cubic CaSe (100)/cubic PbS (100) interface, coincidence cell 2 by r2SCAN+rVV10 => interfacial work of separation 0.421 J m⁻², shortest interfacial contact distance 3.06 angstrom, interfacial dipole -0.197 eV
cubic TiN (100)/tetragonal KN3 (001) interface by r2SCAN+rVV10 (remark: this method failed a lab check: work of separation) => interfacial work of separation 0.41 J m⁻²
cubic NaBr (100)/monoclinic Ga2O3 (100) interface by r2SCAN+rVV10 => interfacial work of separation 0.291 J m⁻², shortest interfacial contact distance 2.96 angstrom, interfacial dipole -0.367 eV
Pm-3m PbTiO3(100) on F-43m ZnS(100) by r2SCAN+rVV10 => interfacial work of separation 1.10 J m⁻², shortest interfacial contact distance 1.95 angstrom, interfacial dipole -0.0422 eV
cubic Bi4Si3O12 (110)/cubic LaAlO3 (110) interface by r2SCAN+rVV10 => interfacial work of separation 1.44 J m⁻², shortest interfacial contact distance 1.85 angstrom, interfacial dipole -0.21 eV
F-43m InP(110) on Pbam PbZrO3(100), fit 2 by r2SCAN+rVV10 => interfacial work of separation 0.677 J m⁻², shortest interfacial contact distance 2.20 angstrom, interfacial dipole 0.642 eV
In (101)–YVO4 (110) interface by r2SCAN+rVV10 (remark: this method failed a lab check: a work of adhesion's change between two substrates) => interfacial work of separation 0.44 J m⁻², work of adhesion (capped at twice the metal surface energy) 0.44 J m⁻², Young contact angle θY 99 °
monoclinic TiS3 (10-1)/trigonal HfSe2 (0001) interface by r2SCAN+rVV10 => interfacial work of separation 0.305 J m⁻², shortest interfacial contact distance 3.42 angstrom, interfacial dipole 0.0590 eV